Computed values

BaCuAl6 in P4/mmm
functional: PBEsol
volume of the unit cell (8 atoms): 159.4 Å³
volume per atom: 19.92 Å³

CaI2 in Pnma
functional: r2SCAN
volume of the unit cell (Z = 4): 508.6 Å³
volume per atom: 42.39 Å³

tetragonal TlFeO2 in I-42d, no. 122
functional: r2SCAN
volume of the unit cell (Z = 4): 262.2 Å³

Ca2Os2SiGeC in Cm
functional: r2SCAN+SOC
volume of the unit cell (Z = 2): 248.4 Å³

rhombohedral ScNaSSe in R3m, no. 160
functional: SevenNet-l3i5 (machine-learned potential)
volume of the unit cell (hexagonal axes): 290.9 Å³
number of formula units Z: 3
volume per atom: 24.24 Å³

MnGaB in C2/m
functional: PBEsol
volume of the unit cell (12 atoms): 122.8 Å³
volume per atom: 10.23 Å³

rhombohedral ScTaP2 in R-3m, no. 166
functional: r2SCAN
volume of the unit cell (hexagonal axes, Z = 3): 205.1 Å³

orthorhombic Hf2GeSiO8 in Cmm2, no. 35
functional: r2SCAN
volume of the unit cell: 249.9 Å³
number of atoms in the cell: 24